triclinic K2Mn(SO4)2·2H2O [P-1]
functional: MS2
cell volume V: 454.5 Å³
number of atoms in the cell: 38
volume per atom: 11.96 Å³

monoclinic Cu3Al3Se4S2 [Cm]
functional: DFT-PBEsol
unit cell volume: 488.3 Å³
number of atoms in the cell: 24

NaFeO2 [Pna21]
functional: HSE06+D3
unit cell volume: 211.7 Å³
number of formula units Z: 4

trigonal CsK2I3 [P-3m1]
functional: vdW-DF-cx
volume of the unit cell: 286.4 Å³
number of atoms in the cell: 6

orthorhombic MgIrZn2 [Fmmm]
functional: DFT-r2SCAN
unit cell volume (16 atoms): 229.1 Å³
volume per atom: 14.32 Å³

hexagonal IrCu [P-6m2]
functional: MACE-MPA-0 (machine-learned potential)
unit cell volume (Z = 1): 26.72 Å³

hexagonal Cr4GeC2As [P-6m2]
functional: DFT-r2SCAN
conventional cell volume (8 atoms): 94.90 Å³

2H-SnS2 [P-3m1]
functional: PBE+D3(BJ)
unit cell volume (3 atoms): 67.55 Å³

orthorhombic TiV2Mo [Immm]
functional: DFT-PBEsol
volume of the conventional unit cell (Z = 2): 114.5 Å³
volume per atom: 14.31 Å³

orthorhombic BaLaAgTe2S [Cmcm]
functional: r2SCAN+rVV10
unit-cell volume (24 atoms): 739.0 Å³

cubic In3BN4 [P-43m]
functional: DFT-r2SCAN
cell volume: 100.3 Å³
number of atoms in the cell: 8

trigonal MgCdCoO3 [P3m1]
functional: DFT-PBEsol
volume of the conventional unit cell: 155.0 Å³
number of formula units Z: 2

trigonal Ta2WSi3C6 [P3m1]
functional: vdW-DF3-opt1
unit-cell volume: 144.0 Å³
number of atoms in the cell: 12

trigonal LiCaZn2Ge2 [P-3m1]
functional: DFT-r2SCAN
unit cell volume (Z = 1): 110.0 Å³

tetragonal SrMg6In2 [P4/mmm]
functional: DFT-PBEsol
volume of the conventional unit cell: 228.2 Å³
number of formula units Z: 1

orthorhombic LaP3O9 (lanthanum polyphosphate) [C2221]
functional: r2SCAN+rVV10
unit cell volume (Z = 4): 716.0 Å³

CrCl2 [Pnnm]
functional: r2SCAN+D3
remark: D3 may have made this false
unit-cell volume: 132.7 Å³
number of atoms in the cell: 6

triclinic Tl2SrFeBr6 [P-1]
functional: r2SCAN+U+rVV10
cell volume (10 atoms): 323.5 Å³

tetragonal MoRuRhSi [I4/mmm]
functional: DFT-HSE06
cell volume (16 atoms): 211.7 Å³

tetragonal LiGaO2 (lithium metagallate) [I41/amd]
functional: WC
unit cell volume: 142.4 Å³
number of atoms in the cell: 16

hexagonal KCaBiF6 [P-6]
functional: DFT-r2SCAN
cell volume V: 124.2 Å³
number of atoms in the cell: 9
volume per atom: 13.80 Å³

TiNiCuAl [P-6m2]
functional: vdW-DF3-opt1
cell volume: 106.5 Å³
number of atoms in the cell: 8

tetragonal AlCu [P4/mmm]
functional: DFT (LDA)
unit-cell volume (2 atoms): 25.12 Å³

orthorhombic CaCd2Se2S [Cmc21]
functional: r2SCAN+rVV10
unit cell volume: 700.6 Å³
number of formula units Z: 4

rhombohedral In3Al4P3As4 [R3m]
functional: PET-OMAD-S+D3(BJ) (machine-learned potential)
cell volume V (hexagonal axes, Z = 3): 977.7 Å³

ZrIrCuAl [F-43m]
functional: DFT-PBEsol
cell volume (Z = 4): 244.9 Å³

MgTiCuPt [F-43m]
functional: OFR2
unit-cell volume (Z = 4): 236.8 Å³
volume per atom: 14.80 Å³

cubic NaCaP [F-43m]
functional: DFT-r2SCAN
volume of the unit cell (12 atoms): 308.8 Å³

hexagonal ordered TaNbMo0.5W0.5N3 [P-6]
functional: DFT-PBE
cell volume: 136.1 Å³
number of atoms in the cell: 12
volume per atom: 11.34 Å³

rhombohedral Sr2LaTaO6 [R-3]
functional: DFT-PBEsol
cell volume (hexagonal axes): 450.0 Å³
number of formula units Z: 3

triclinic Tl2MgNiAl4F18 [P-1]
functional: DFT-r2SCAN
conventional cell volume (26 atoms): 315.4 Å³
volume per atom: 12.13 Å³

trigonal HfRu4VN6 [P3m1]
functional: DFT-PBEsol
cell volume (Z = 1): 118.1 Å³